Simulation summary

## Mg0.714Zn0.286V2O6 in C2/m, random alloy
HSE06 results
Ec(k) − E_VBM at zone-boundary k = (0.5, 0.5, 0): 4.08 eV
band gap from the valence band maximum to the conduction band edge near k = (0.47, 0.36, 0.34): 4.09 eV
Ec(k) − E_VBM at zone-boundary k = (0, 0, 0.5): 4.18 eV
band gap from the valence band maximum to the conduction band edge near k = (0.83, 0, −0.24): 4.38 eV

## SrxCa1−xWO4 (x = 0.5) in I41/a, no. 88, statistically disordered mixed crystal
HSE06 results
band gap from the valence band maximum to the conduction band edge near k = (0.36, 0.54, 0): 6.13 eV

## YNbxTa1−xO4 (x = 0.5) in C2/c, no. 15, statistically disordered mixed crystal
HSE06 results
band gap from the valence band maximum to the conduction band edge near k = (0.01, 0.11, 0.35): 5.37 eV
band gap from the valence band maximum to the conduction band edge near k = (0, 0.85, 0): 5.38 eV
band gap from the valence band maximum to the conduction band edge near k = (0.77, 0, −0.37): 5.52 eV
band gap from the valence band maximum to the conduction band edge near k = (0.21, 1, −0.29): 5.60 eV

## TixZr1−xS3 (x = 0.633) in P21/m, no. 11, statistically disordered mixed crystal
HSE06 results
band gap from the valence band maximum to the conduction band edge near k = (0.22, 0, −0.02): 1.67 eV
Ec(k) − E_VBM at zone-boundary k = (0.5, 0, −0.5): 1.72 eV
Ec(k) − E_VBM at zone-boundary k = (0.5, 0, 0): 1.79 eV

## Bi2Sb2GeTe7 in P-3m1, no. 164, statistically disordered mixed crystal
HSE06 results
L-point conduction-band edge relative to the valence-band top: 0.93 eV
band gap from the valence band maximum to the conduction band edge near k = (0.34, 0, 0.32): 0.99 eV
band gap from the valence band maximum to the conduction band edge near k = (0, 0.15, 0.13): 1.03 eV

## BaxSr1−xMoO4 (x = 0.1) in I41/a, no. 88, statistically disordered mixed crystal
HSE06 results
band gap from the valence band maximum to the conduction band edge near k = (0.38, 0.36, 1): 5.50 eV

## InTa0.1Nb0.9O4 in P2/c, random alloy
HSE06 results
band gap from the valence band maximum to the conduction band edge near k = (0.04, 0.5, −0.13): 4.91 eV
Ec(k) − E_VBM at zone-boundary k = (0, 0.5, 0): 4.92 eV
band gap from the valence band maximum to the conduction band edge near k = (0.23, 0, −0.4): 4.92 eV
band gap from the valence band maximum to the conduction band edge near k = (0.27, 0.5, −0.36): 5.11 eV